Computed values

Compound & Symmetry & Method & Result \\
\hline
Ba6 Cd1 In3 Na2 & Immm & DFT (PBEsol) & unit cell volume (24 atoms) 915.2 Å³ \\
Ag2 Ga1 In1 Te4 & I$\bar{4}$ & DFT (r2SCAN) & unit cell volume 518.1 Å³; number of formula units Z 2 \\
Pt1 Tl1 Y2 & Fm$\bar{3}$m & DFT (r2SCAN) & unit cell volume 382.7 Å³; number of atoms in the cell 16 \\
Mg1 O3 Sn1 & Pnma & DFT (PBEsol) & unit cell volume 220.8 Å³; number of formula units Z 4; volume per atom 11.04 Å³ \\
Br1 I6 Ta3 Te1 & Cm & HSE06+D3 & unit cell volume (22 atoms) 643.1 Å³; volume per atom 29.23 Å³ \\
Au1 Ga1 Mg1 Pd1 & Pmmm & DFT (r2SCAN) & unit cell volume (Z = 1) 63.52 Å³ \\
AsTaF8 & Cmmm & PET-OMat-S+D3(BJ) (machine-learned potential) & unit cell volume 304.4 Å³; number of atoms in the cell 20; volume per atom 15.22 Å³ \\
C1 Ge1 Sn2 & R3m & PET-OMAD-S (machine-learned potential) & unit cell volume (hexagonal axes, 24 atoms) 517.0 Å³; volume per atom 21.54 Å³ \\